Q: What does rVV10 give for Si3O4 [P2_1/c, monoclinic]?
A: The crystallographic density Dx is 3.425 g/cm3, the avg. NN distance rNN is 1.780 Å, the unit-cell edge length a is 6.631 Å, the b-axis lattice constant is 4.214 Å, the unit-cell parameter c is 5.145 Å and the lattice angle β of the conventional cell is 90.78 deg.

Q: What does r2SCAN meta-GGA give for K3FeO3 [C2/m, monoclinic]?
A: The κ-weighted median phonon MFP (r2SCAN, BTE, 300 K) is 8.6 nm and the r2SCAN BTE 4ph share of heat-carrying phonon scattering at T = 300 K is 15.0 %.

Q: What does r2SCAN meta-GGA give for Sc2TiS4 [C2/m, monoclinic]?
A: The conduction-band density-of-states effective mass is 4.0 m_0, the effective density of states in the conduction band at 300 K is 2e+20 per cm³, the energy of the next same-spin conduction band above the lowest conduction band is 0.03 eV, the hole eff. mass is 1.4 m_0, the valence band DOS mass is 2.2 m_0 and the hole effective density of states (Nv) at 300 K is 8.3e+19 per cm³.

Q: What does r²SCAN with HSE06 band edges give for manganese substituting for indium in InAlN2 [Pna2_1, orthorhombic]?
A: The (2+/1+) double donor level above the valence band is 1.02 eV, the (2+/1+) double donor level below the conduction band is 1.76 eV, the (1+/0) donor level above the valence band is 1.43 eV, the (1+/0) donor level below the conduction band is 1.35 eV, the (0/1-) acceptor level above the valence band is 2.02 eV and the (0/1-) acceptor level below the conduction band is 0.75 eV.

Q: What does r2SCAN meta-GGA give for BaAgAuGa2 [Imm2, orthorhombic]?
A: The bulk modulus K is 62 GPa.

Task: estimate the r²SCAN+rVV10 result for Si0.091B0.909:H glass (34 at.% H, 1.976 g/cm3) (remark: a learned potential made the glass).
Answer: Young's modulus (Y) 168.592 GPa, average coordination number Z 5.944, bond length averaged over all bonds 1.802 Å, formation energy E_f 0.085 eV atom⁻¹ and hydrostatic pressure P 7.526 GPa

Task: estimate the r2SCAN meta-GGA result for VWPt6 [P-6m2].
Answer: magnetic moment per atom 0.00 Bohr magnetons per atom

Q: What does HSE06 + SOC give for InP/In0.625Ga0.375As on GaAs0.1875Sb0.8125(001)?
A: The CBO (second layer relative to the first layer) is -0.419 eV, the VBO (first layer relative to the second layer) is -0.367 eV, the computed bandgap of the first layer is 1.127 eV and the computed bandgap of the second layer is 0.342 eV.